[PET-OMat-S (machine-learned potential)] ordered Hg0.8Zn0.2Se (R3m): unit-cell volume (hexagonal axes, 30 atoms) = 880.1 Å³